First-principles data

Crystal, Symmetry, Theory, Remark, Magnetic moment [μB per formula unit]
TeI, P-3m1, r²SCAN+D4, -, 0.00
orthorhombic Sr4FeRuO8, "Cmmm, no. 65", r²SCAN+U, -, 0.00
tetragonal TaMnCoRh, "I-4m2, no. 119", PBEsol, -, 0.00
BaNiAlSi2, P-3m1, r2SCAN, -, 0.00
rhombohedral SmTlS2, "R-3m, no. 166", HSE06, other calculations of this phase find no net moment, 5.06
cubic WCo4Pt, "F-43m, no. 216", r2SCAN, another spin order may be lower, 6.25
cubic K2URuO6, "Fm-3m, no. 225", r2SCAN, -, 0.00
orthorhombic BaYCuPo3, "Cmcm, no. 63", r²SCAN+rVV10, -, 0.00